Calculated properties

When the (31-1) surface of ThTi2O6 (space group C2/c) (ending in 2 O over O, from the bulk band edges) is calculated with HSE06 hybrid DFT, the surface ionization potential (IP) is 7.85 eV.